{"compound": "Ca9CdO10", "space_group": "C2/m", "system": "V_O, lattice site 8j, frac. coords. 0.25 0.1 0.25, grown under conditions where the defect forms most readily", "method": "r2SCAN with HSE06 band edges", "remark": "further charges may be stable", "ΔHf (EF = E_VBM + Eg/2) [eV]": 2.80}
{"compound": "AgGa2AsSe2", "space_group": "I-4m2", "system": "As_Se, at the defect's most favorable μ limit", "method": "r2SCAN+rVV10 with HSE06 band edges", "remark": "further charges may be stable", "ΔHf (EF = E_VBM + Eg/2) [eV]": 0.45}
{"compound": "Na3SiSe4", "space_group": "P2_1/c", "system": "V_Si, Wyckoff 4e, fractional coordinates (0.11, 0.22, 0.03), defect formation energy minimized over allowed chemical potentials", "method": "r2SCAN+rVV10 with HSE06 band edges", "remark": "further charges may be stable", "ΔHf (EF = E_VBM + Eg/2) [eV]": 0.87}
{"compound": "K2NiF4-type Ca2GeO4", "space_group": "I4/mmm", "system": "Ni_Ge, at the defect's most favorable μ limit", "method": "r2SCAN with HSE06 band edges", "remark": "further charges may be stable", "ΔHf (EF = E_VBM + Eg/2) [eV]": -0.46}
{"compound": "CuInGeSe4", "space_group": "I-4", "system": "V_Se, at the defect's most favorable μ limit", "method": "r2SCAN+rVV10 with HSE06 band edges", "ΔHf (EF = E_VBM + Eg/2) [eV]": 1.66}
{"compound": "ordered Ga0.75Al0.25Sb", "space_group": "P-43m", "system": "Sb_Ga, at the defect's most favorable μ limit", "method": "r2SCAN+rVV10 with HSE06 band edges", "remark": "further charges may be stable", "ΔHf (EF = E_VBM + Eg/2) [eV]": 1.60}
{"compound": "ordered MgSe0.2S0.8", "space_group": "I4/mmm", "system": "V_Mg, under growth conditions most conducive to the defect, on the 2a site at (0, 0, 0)", "method": "r2SCAN with HSE06 band edges", "ΔHf (EF = E_VBM + Eg/2) [eV]": 0.40}
{"compound": "YSbS3", "space_group": "P2_1/m", "system": "V_S, Wyckoff 2e, fractional coordinates (0.46, 0.25, 0.33), defect formation energy minimized over allowed chemical potentials", "method": "r2SCAN+rVV10 with HSE06 band edges", "remark": "further charges may be stable", "ΔHf (EF = E_VBM + Eg/2) [eV]": 1.06}
{"compound": "ordered W0.5Mo0.5TeSe", "space_group": "P-6m2", "system": "Re_W, at the defect's most favorable μ limit", "method": "r2SCAN+rVV10 with HSE06 band edges", "ΔHf (EF = E_VBM + Eg/2) [eV]": 1.27}
{"compound": "Sr2MgSb2", "space_group": "Cmc2_1", "system": "V_Sb, under growth conditions most conducive to the defect, on the 4a site at (0, 0.44, 0.79)", "method": "r2SCAN+rVV10 with HSE06 band edges", "ΔHf (EF = E_VBM + Eg/2) [eV]": 1.28}
{"compound": "SrCuSbOSe2", "space_group": "P2_1/m", "system": "Mg_Cu, at the defect's most favorable μ limit", "method": "r2SCAN with HSE06 band edges", "ΔHf (EF = E_VBM + Eg/2) [eV]": 1.67}
{"compound": "ScInTe3", "space_group": "Cmc2_1", "system": "V_In, at the defect's most favorable μ limit", "method": "r2SCAN+rVV10 with HSE06 band edges", "remark": "further charges may be stable", "ΔHf (EF = E_VBM + Eg/2) [eV]": 1.45}
{"compound": "In2Te3", "space_group": "I41md", "system": "interstitial In, in the growth that favours it most", "method": "r2SCAN+rVV10 with HSE06 band edges", "remark": "further charges may be stable", "ΔHf (EF = E_VBM + Eg/2) [eV]": 1.27}
{"compound": "CuAu-ordered GaAlAs2", "space_group": "P-4m2", "system": "Ga vacancy, in the growth that favours it most", "method": "r2SCAN with HSE06 band edges", "remark": "further charges may be stable", "ΔHf (EF = E_VBM + Eg/2) [eV]": 2.58}
{"compound": "Y2Mo4O15", "space_group": "P21/c", "system": "N on O's site, site 4e at 0.26 0.64 0.38, in the growth that favours it most", "method": "r2SCAN with HSE06 band edges", "remark": "further charges may be stable", "ΔHf (EF = E_VBM + Eg/2) [eV]": 4.28}